According to SOGGA, tetragonal ScMgPd₆ in P4/mmm, No. 123 has a unit-cell volume (Z = 1) of 119.7 Å³.

At the r²SCAN level, tetragonal CoCu₃Al₄ in P4/mmm, No. 123 shows a unit cell volume of 100.1 Å³, a number of atoms in the cell of 8 and a volume per atom of 12.52 Å³.